First-principles data

NbScSi2O8 (No. 119), holes by HSE06 + SOC => peak thermoelectric power factor per relaxation time at room temperature 9.1 ×10¹⁰ W/(m K² s), peak thermoelectric power factor per relaxation time at 600 K 31 ×10¹⁰ W/(m K² s), peak thermoelectric power factor per relaxation time at 900 K 51 ×10¹⁰ W/(m K² s)
stetindite (CeSiO4), holes by HSE06 + SOC => peak thermoelectric power factor per relaxation time at room temperature 35 ×10¹⁰ W/(m K² s), peak thermoelectric power factor per relaxation time at 600 K 64 ×10¹⁰ W/(m K² s), peak thermoelectric power factor per relaxation time at 900 K 81 ×10¹⁰ W/(m K² s)